First-principles data

monoclinic Mn₂Se₃ [C2/m] by DFT-r2SCAN -> elastic modulus c46 3.3 GPa
orthorhombic In₂ZnMg₈ [Immm] by DFT-r2SCAN -> elastic modulus c11 79.2 GPa, elastic modulus c12 31.7 GPa, elastic modulus c13 20.1 GPa, elastic modulus c22 62.7 GPa, elastic modulus c23 41.6 GPa, elastic modulus c33 67.8 GPa
orthorhombic Tm₅Si₂Sb₂ [Cmce] by DFT-r2SCAN -> elastic modulus c11 156 GPa, elastic modulus c12 37.5 GPa, elastic modulus c13 37.9 GPa, elastic modulus c22 139 GPa, elastic modulus c23 20.6 GPa, elastic modulus c33 138 GPa
1T-nickel ditelluride [P3̄m1] by r2SCAN+rVV10 -> elastic modulus c11 142 GPa, elastic modulus c12 47.3 GPa, elastic modulus c13 29.8 GPa, elastic modulus c33 55.7 GPa, elastic modulus c44 16.4 GPa, elastic modulus c14 -8.6 GPa
monoclinic FeSi₃ [P2₁/m] by DFT-r2SCAN -> elastic modulus c44 86.4 GPa, elastic modulus c55 90.9 GPa, elastic modulus c66 124 GPa, elastic modulus c15 -23.6 GPa, elastic modulus c25 -4.4 GPa, elastic modulus c35 27.5 GPa
monoclinic Ga₁₁LaSr₂O₂₀ [Cm] by DFT-r2SCAN -> elastic modulus c44 69.3 GPa, elastic modulus c55 62.5 GPa, elastic modulus c66 31.7 GPa, elastic modulus c15 3.9 GPa, elastic modulus c25 10.1 GPa, elastic modulus c35 -1.0 GPa
hexagonal zinc sulfide [P6₃mc] by DFT-r2SCAN -> elastic modulus c11 130 GPa, elastic modulus c12 60.2 GPa, elastic modulus c13 45.2 GPa, elastic modulus c33 146 GPa, elastic modulus c44 30.9 GPa
MgCd2S3 [Cmc21] by DFT-r2SCAN -> elastic modulus c11 85.7 GPa, elastic modulus c12 50.6 GPa, elastic modulus c13 43.6 GPa, elastic modulus c22 85.7 GPa, elastic modulus c23 43.9 GPa, elastic modulus c33 92.8 GPa
monoclinic Hf₄C₂N [C2/m] by DFT-r2SCAN -> elastic modulus c44 127 GPa, elastic modulus c55 120 GPa, elastic modulus c66 137 GPa, elastic modulus c15 32.6 GPa, elastic modulus c25 -23.8 GPa, elastic modulus c35 -28.3 GPa
ZrRe2 [P63/mmc] by DFT-r2SCAN -> elastic modulus c11 358 GPa, elastic modulus c12 241 GPa, elastic modulus c13 201 GPa, elastic modulus c33 402 GPa, elastic modulus c44 72.0 GPa
monoclinic Al₂GaBa₂ [C2/m] by DFT-r2SCAN -> elastic modulus c11 54.6 GPa, elastic modulus c12 16.7 GPa, elastic modulus c13 19.2 GPa, elastic modulus c22 60.4 GPa, elastic modulus c23 14.1 GPa, elastic modulus c33 62.0 GPa
tetragonal AgZr₂Hf [P4/mmm] by DFT-r2SCAN -> elastic modulus c11 179 GPa, elastic modulus c12 51.8 GPa, elastic modulus c13 86.5 GPa, elastic modulus c33 146 GPa, elastic modulus c44 69.4 GPa, elastic modulus c66 34.8 GPa
monoclinic sodium trihydrogen selenite [P2₁/c] by DFT-r2SCAN -> elastic modulus c46 -1.1 GPa
monoclinic Cu₄Mg₂La₃ [C2/m] by DFT-r2SCAN -> elastic modulus c11 56.0 GPa, elastic modulus c12 53.0 GPa, elastic modulus c13 36.4 GPa, elastic modulus c22 82.9 GPa, elastic modulus c23 49.6 GPa, elastic modulus c33 68.4 GPa
lambda-praseodymium borate by DFT-r2SCAN -> elastic modulus c11 144 GPa, elastic modulus c12 63.0 GPa, elastic modulus c13 96.2 GPa, elastic modulus c22 273 GPa, elastic modulus c23 97.8 GPa, elastic modulus c33 191 GPa
wurtz-stannite MgCu₂SiSe₄ by DFT-r2SCAN -> elastic modulus c44 22.0 GPa, elastic modulus c55 22.4 GPa, elastic modulus c66 24.1 GPa